Computed values

At the RPBE level, trigonal Ba2SrZr3O9 in #164 shows a unit cell volume of 230.0 Å³, a number of atoms in the cell of 15 and a volume per atom of 15.33 Å³.
According to DFT-r2SCAN, orthorhombic HfTa2Cu3Zn6 in #35 has a unit cell volume of 348.4 Å³ and a number of atoms in the cell of 24.